DFT results

compound	symmetry	method	remark	result
BaPd2GeSb	P4/nmm, #129	DFT-r2SCAN	-	density 7.93 g/cc
HgCd2STe2	C2, #5	DFT-PBEsol	-	density 7.281 g/cc; average nearest-neighbor distance 2.630 Å; lattice parameter a 7.339 Å; cell parameter along the b axis 4.444 Å; c-axis length 9.978 Å; conventional unit-cell parameter β 92.61 degrees
melt-quenched amorphous Ge50Te26As14Se10	-	r2SCAN+rVV10	a learned potential made the glass	density 5.234 g/cc; E 35.171 GPa; average number of nearest neighbors per atom 3.167; avg. bond length 2.565 Å; E_form 0.053 eV per atom
Ti5Os2O2	P4/mmm, #123	DFT-r2SCAN	-	density 9.46 g/cc; energy above the convex hull of competing phases 72 meV per atom; cohesion energy 6.61 eV per atom; total DOS at the Fermi energy 0.38 per eV per atom
Mg2O	P4/nmm, #129	DFT-r2SCAN	-	density 2.65 g/cc; energy above the convex hull of competing phases 34 meV per atom; cohesion energy 4.04 eV per atom; total DOS at the Fermi energy 0.13 per eV per atom
HfTaB2C	R-3m, #166	DFT-r2SCAN	-	density 12.61 g/cc; energy above the convex hull of competing phases -2 meV per atom; cohesion energy 7.79 eV per atom; total DOS at the Fermi energy 0.13 per eV per atom
melt-quenched amorphous Te65As13Ge12Ga10	-	r2SCAN+rVV10	a learned potential made the glass	density 5.384 g/cc; E 21.155 GPa; average number of nearest neighbors per atom 2.713; avg. bond length 2.664 Å; E_form -0.013 eV per atom
amorphous Co55B30P9Sc6	-	DFT-r2SCAN	a learned potential made the glass	density 7.007 g/cc; E_form -0.215 eV per atom
Na3Fe2IrAs3	Pmmn	DFT-r2SCAN	-	density 5.93 g/cc; energy above the convex hull of competing phases 57 meV per atom; cohesion energy 3.53 eV per atom; total DOS at the Fermi energy 0.20 per eV per atom
melt-quenched amorphous TiO2-doped Al2O3 (14.8 mol% TiO2)	-	r2SCAN+rVV10	a learned potential made the glass	density 3.235 g/cc; E 159.365 GPa; cation coordination number (mean) 4.668; avg. bond length 1.821 Å; E_form -3.231 eV per atom
TlCr3S5	C2/m, #12	DFT-r2SCAN	-	density 5.00 g/cc; energy above the convex hull of competing phases -12 meV per atom; cohesion energy 4.02 eV per atom
IrAg7	Fm-3m	DFT-r2SCAN	-	density 11.75 g/cc; average nearest-neighbor distance 2.871 Å; lattice parameter a 8.120 Å; avg. NN distance at the Ag site (12 neighbors) 2.871 Å
Pd3PtZn4	Pmmm, #47	DFT-r2SCAN	elastically unstable	density 11.5 g/cc
CsMg2Pb2As3	Pmmm, #47	DFT-r2SCAN	-	density 5.383 g/cc; average nearest-neighbor distance 2.930 Å; lattice parameter a 4.499 Å; cell parameter along the b axis 5.084 Å; c-axis length 11.07 Å; avg. NN distance at the Pb site (4 neighbors) 2.910 Å
In17NbSe27	P1, #1	r2SCAN+rVV10	-	density 5.94 g/cc; energy above the convex hull of competing phases 32 meV per atom; cohesion energy 3.44 eV per atom; total DOS at the Fermi energy 0.09 per eV per atom
HfTi2Nb5Se12	P321, #150	r2SCAN+rVV10	-	density 6.80 g/cc; energy above the convex hull of competing phases 13 meV per atom; cohesion energy 5.35 eV per atom; total DOS at the Fermi energy 0.28 per eV per atom